r2SCAN+rVV10 gives tetragonal Mg₃MnTe₄ (space group P4̄m2) a net moment per formula unit of 0.00 μB.
r2SCAN+rVV10 gives K4Li3As7Te7O42 (space group P312) a net moment per formula unit of 0.00 μB.
r2SCAN+rVV10 predicts that ZnGeSb2 (space group Pmma) has a net moment per formula unit of 0.00 μB.
r2SCAN gives orthorhombic LaPtAu (space group Pmma) a net moment per formula unit of 0.00 μB.
PBE gives orthorhombic BaTh₃Si₄ (space group Pmmn) a net moment per formula unit of 0.00 μB.
PBEsol predicts that Ni2GeO4 (space group Fd-3m) (remark: doubtful) has a net moment per formula unit of 0.00 μB.
r2SCAN gives rhombohedral Y₂MnCo₃ (space group R3̄m) a net moment per formula unit of 6.4 μB.
HSE06+D3 predicts that orthorhombic WO₂F₂ (tungsten difluoride dioxide) (space group Pmc2₁) has a net moment per formula unit of 0.00 μB.
r2SCAN gives orthorhombic Ti₂Nb₃C₅ (space group Immm) a net moment per formula unit of 0.00 μB.
r2SCAN+U gives Eu2CuO4 (space group I4/mmm) a net moment per formula unit of 0.00 μB.
r2SCANh predicts that monoclinic Si₁₅C₁₆P (space group Pm) has a net moment per formula unit of 0.00 μB.
LDA gives tetragonal Cr₆AlSi (space group P4/mmm) (remark: doubtful; another spin order may be lower) a net moment per formula unit of 4.65 μB.